First-principles data

r²SCAN+rVV10 predicts that monoclinic K2CeBiSe4 (space group P2/m, no. 10) has an electron mass (along b) of 0.20 m_e, an electron mass (at 4° from the normal to the bc plane) of 0.65 m_e and an electron mass (at 4° from c) of 1.5 m_e.
DFT-r2SCAN predicts that Nb2Co6B (space group Fm-3m) has a field gradient Vzz (Nb) of 1.17 ×10²¹ V/m², a field gradient's asymmetry (Nb) of 0.00, a quadrupole coupling size (Nb) of 9.04 MHz, a highest NQR line (Nb) of 1.51 MHz, a field gradient Vzz (Co) of 1.56 ×10²¹ V/m² and a field gradient's asymmetry (Co) of 0.98.
r²SCAN with HSE06 band edges gives N on the S site (N_S) in orthorhombic SrCuScSe2S (space group Cmcm, no. 63) a transition level above valence band (0/-1) of 0.02 eV and a transition level below conduction band (0/-1) of 1.59 eV.
DFT-r2SCAN gives hexagonal NiPt3(0001) surface (space group P63/mmc, no. 194) (NiPt3-terminated, with NiPt3 beneath) an outer atoms move out from slab middle (Ni) of -0.03 Å and an outer atoms move out from slab middle (Pt) of -0.01 Å.
PET-OMat-S (machine-learned potential) gives cubic Ca6SnSiO2 (space group Fm-3m, no. 225) a volume of 22.0 Å³ per atom.
r²SCAN+U predicts that trigonal CsTlUCl6 (space group P-31c, no. 163) has a sizes of spin moments (with spin-orbit coupling, U) of 1.77 μB and a net spin moment (with spin-orbit coupling) of 1.90 μB per formula unit.
DFT-r2SCAN gives tetragonal Zr3GeO8 (space group I-42m, no. 121) a vibrational free energy (50 K) of 73 meV/atom, a vibrational free energy (100 K) of 72 meV/atom, a vibrational free energy (200 K) of 65 meV/atom, a vibrational free energy (298 K) of 51 meV/atom, a vibrational free energy (600 K) of -27 meV/atom and a vibrational free energy (1000 K) of -185 meV/atom.
DFT-r2SCAN gives rhombohedral Hf3GeB4 (space group R-3m, no. 166) a volume of 12.1 Å³ per atom.
evGW0@r²SCAN predicts that a neutral Hg antisite on the Zn site (Hg_Zn) in rhombohedral HgZnS2 (space group R3m, no. 160) (28-atom cell) has a theoretical widest gap near the Fermi level of 0.907 eV and a theoretical gap between filled and empty levels of 0.907 eV.
DFT-r2SCAN predicts that trigonal InSnSb (space group P3m1, no. 156) has a ratio of the second-greatest to the greatest of the three principal plasma energies of 0.94, a share of sunlight that a flat surface absorbs of 21 %, a transmittance of daylight through a film 200 nm thick of 0.00 %, a plasmonic quality −ε1/ε2 at 555 nm of 1.09, a reflectance at 555 nm of 78 % and a contrast of the reflectance between polarisations at 555 nm of 1 points.
DFT-r2SCAN gives monoclinic Sn4PbGeSi2 (space group Cm, no. 8) a lowest optical phonon at the zone centre (negative if imaginary) of 23.90 cm⁻¹.
DFT-r2SCAN gives orthorhombic LaPdIn2 (space group Cmcm, no. 63) an elastic constant (C44) of 34.2 GPa, an elastic constant (C55) of 57.8 GPa and an elastic constant (C66) of 10.4 GPa.